Calculated properties

| crystal | symmetry | method | hyperbolic window width [eV] | avg. Im ε_inter for λ from 800 to 2500 nm |
|---|---|---|---|---|
| Ca-Pd-Bi compound Ca2Pd2Bi3 | No. 12 | r2SCAN+rVV10 | 0.00 | 36 |
| HoNiSb2 | P4/nmm | r²SCAN | 0.00 | 38 |
| Ag2Zn5Ga5 | C2/m | r²SCAN | 0.00 | 95 |
| Ba2Ag4Ga3Al | P-4m2 | r²SCAN | 0.00 | 36 |
| calcium rhodium indium silicide (Ca2Rh5InSi2) | No. 127 | r²SCAN | 0.00 | 30 |
| SrCa2PdPt6B2 | R-3m | r²SCAN | 0.00 | 43 |
| titanium tantalum sulfide (Ti3TaS8) | No. 166 | r2SCAN+rVV10 | 0.14 | 5.5 |
| LaHfZrIr2 | I-4m2 | r²SCAN | 0.00 | 26 |
| Ti2CO | No. 141 | r²SCAN | 0.00 | 20 |
| Y-Mg-Sn compound YMg2Sn3 | No. 65 | r²SCAN | 0.00 | 45 |
| Sr-Zr-Pt compound SrZrPt | No. 129 | r²SCAN | 0.00 | 12 |
| CaY2Zn6 | P6/mmm | r²SCAN | 0.00 | 37 |
| Au2GeBi | No. 160 | r²SCAN | 0.00 | 58 |
| Ca-Au-Bi compound Ca4AuBi | No. 11 | r²SCAN | 0.00 | 27 |
| silver cobalt selenide (AgCoSe4) | No. 10 | r²SCAN | 0.00 | 21 |
| Zn-Ga-Al compound Zn7Ga12Al | No. 148 | r²SCAN | 0.00 | 110 |